Computed values

[r2SCAN+rVV10 with HSE06 band edges] rhombohedral Te in R-3, substitutional fluorine (FTe), in the growth that favours it most: ΔE_f(q = +1) with the Fermi energy at the VBM = 0.88 eV, ΔE_f(q = -1) with the Fermi energy at the VBM = 1.22 eV
[r2SCAN with HSE06 band edges] monoclinic AgPO3 in P21/c, oxygen vacancy (VO), site 4e at 0.38 0.73 0.06, in the growth that favours it most (remark: further charges may be stable): ΔE_f(q = +1) with the Fermi energy at the VBM = 1.43 eV, ΔE_f(q = 0) with the Fermi energy at the VBM = 1.39 eV
[r2SCAN with HSE06 band edges] diamond-cubic Ge, zinc at an interstitial site (Zn_i), in the growth that favours it most: ΔE_f(q = +1) with the Fermi energy at the VBM = 2.46 eV, ΔE_f(q = 0) with the Fermi energy at the VBM = 2.69 eV, ΔE_f(q = -1) with the Fermi energy at the VBM = 4.11 eV
[r2SCAN+rVV10 with HSE06 band edges] tetragonal CdIn2GeAs4 in I-42m, praseodymium atom occupying a cadmium lattice site (PrCd), in the growth that favours it most: ΔE_f(q = +1) with the Fermi energy at the VBM = 1.47 eV, ΔE_f(q = 0) with the Fermi energy at the VBM = 1.93 eV
[r2SCAN with HSE06 band edges] rhombohedral calcium lanthanum niobium oxide (Ca2LaNbO6) in R3, oxygen vacancy (VO), site 9b at 0.07 0.67 0.28, in the growth that favours it most (remark: further charges may be stable): ΔE_f(q = +2) with the Fermi energy at the VBM = -5.63 eV, ΔE_f(q = +1) with the Fermi energy at the VBM = -2.13 eV, ΔE_f(q = 0) with the Fermi energy at the VBM = 2.07 eV
[r2SCAN with HSE06 band edges] β-BeO, oxygen interstitial (O_i), in the growth that favours it most: ΔE_f(q = +3) with the Fermi energy at the VBM = 3.84 eV, ΔE_f(q = +2) with the Fermi energy at the VBM = 3.45 eV, ΔE_f(q = +1) with the Fermi energy at the VBM = 3.22 eV, ΔE_f(q = 0) with the Fermi energy at the VBM = 4.31 eV, ΔE_f(q = -1) with the Fermi energy at the VBM = 8.91 eV, ΔE_f(q = -2) with the Fermi energy at the VBM = 13.55 eV
[r2SCAN+rVV10 with HSE06 band edges] hexagonal cadmium telluride (CdTe) in P6422, tellurium interstitial (Te_i), in the growth that favours it most: ΔE_f(q = +2) with the Fermi energy at the VBM = 0.93 eV, ΔE_f(q = +1) with the Fermi energy at the VBM = 1.21 eV, ΔE_f(q = 0) with the Fermi energy at the VBM = 1.11 eV
[r2SCAN+rVV10 with HSE06 band edges] orthorhombic Cd4TeSe3 in Pmm2, terbium atom occupying a cadmium lattice site (TbCd), site 1b at 0 0.5 0.04, in the growth that favours it most: ΔE_f(q = +1) with the Fermi energy at the VBM = -0.06 eV, ΔE_f(q = 0) with the Fermi energy at the VBM = 1.21 eV
[r2SCAN with HSE06 band edges] bixbyite In2O3 in Ia-3, cobalt atom occupying an indium lattice site (CoIn), site 8a at 0 0 0, in the growth that favours it most (remark: further charges may be stable): ΔE_f(q = +2) with the Fermi energy at the VBM = -0.91 eV, ΔE_f(q = +1) with the Fermi energy at the VBM = -0.51 eV, ΔE_f(q = 0) with the Fermi energy at the VBM = 0.97 eV, ΔE_f(q = -1) with the Fermi energy at the VBM = 3.64 eV
[r2SCAN with HSE06 band edges] triclinic Y2MoO3(SeO3)3 in P-1, oxygen interstitial (O_i), in the growth that favours it most (remark: further charges may be stable): ΔE_f(q = +1) with the Fermi energy at the VBM = 1.67 eV, ΔE_f(q = -2) with the Fermi energy at the VBM = 7.68 eV
[r2SCAN with HSE06 band edges] orthorhombic barium strontium oxide (Ba3SrO4) in Cmmm, nitrogen atom occupying an oxygen lattice site (NO), site 4h at 0.26 0 0.5, in the growth that favours it most: ΔE_f(q = 0) with the Fermi energy at the VBM = 1.14 eV, ΔE_f(q = -1) with the Fermi energy at the VBM = 3.21 eV
[r2SCAN+rVV10 with HSE06 band edges] Sr3AlP3 in Cmce, interstitial P, in the growth that favours it most: ΔE_f(q = -1) with the Fermi energy at the VBM = 3.08 eV